Crystal & Space group & Method & Incompressibility [GPa] \\
\hline
tetragonal Ba$_2$Zn$_4$AlSi$_3$ & P$\bar{4}$m2, tetragonal & r2SCAN meta-GGA & 64 \\
TiTaNi6 & P-6m2 & r2SCAN meta-GGA & 230 \\
rhombohedral SrTiH$_4$ & R$\bar{3}$m, rhombohedral & DFT (PBEsol) & 74 \\
monoclinic Al1 As2 Ga3 In1 P3 & Cm & PET-MAD-S 1.6 (machine-learned potential) & 70 \\